| Crystal | Space group | Functional | Result |
|---|---|---|---|
| SiP | I4/m, #87 | r²SCAN | cell volume (32 atoms) 680.0 Å³ |
| Zr4BeB7 | P6/mmm, #191 | r²SCAN | cell volume 254.6 Å³; number of atoms in the cell 24; volume per atom 10.61 Å³ |
| CeSi | Pnma, #62 | optB88-vdW | cell volume 188.7 Å³; number of formula units Z 4 |
| CuGePSe | R3m, #160 | r²SCAN | cell volume (hexagonal axes) 244.1 Å³; number of formula units Z 3 |
| ScZrSnC | P-3m1 | PBEsol | cell volume (8 atoms) 141.5 Å³ |
| beta-PbO | Pbcm | LDA | cell volume 144.6 Å³; number of formula units Z 4 |
| Sc3PdZn3Ge2 | P-62m | r²SCAN | cell volume (Z = 1) 154.2 Å³ |
| Li3MgHf12N16 | Amm2, #38 | r²SCAN | cell volume (Z = 2) 713.0 Å³; volume per atom 11.14 Å³ |
| α-quartz SiO2 | - | PBE | cell volume 120.8 Å³; number of formula units Z 3 |
| Ag2Sb2Te3Se | I4/mmm, #139 | PBEsol | cell volume 415.0 Å³; number of atoms in the cell 16; volume per atom 25.93 Å³ |
| CaCu2Zn2 | I4/mmm, #139 | LDA | cell volume 160.4 Å³; number of formula units Z 2 |
| Ga4AlN2As3 | R3m | PBEsol | cell volume (hexagonal axes, Z = 3) 529.4 Å³ |